Calculated properties

At the r2SCAN shifted to the HSE06 gap level, monoclinic TlPaVO5 (C2/c, monoclinic) shows a refractive index at 589 nm for light polarized along c of 2.20, a refractive index at 589 nm normal to the bc plane of 2.36 and a refractive index along the b axis at 589 nm of 2.40. At the DFT-r2SCAN level, orthorhombic MnPd4 (Cmmm, orthorhombic) shows a crystal density of 10.74 g/cm³, an energy above the convex hull of competing phases of -2 meV atom⁻¹, a cohesive energy of the solid of 4.23 eV atom⁻¹ and a density of states at the Fermi level of 0.76 per eV per atom.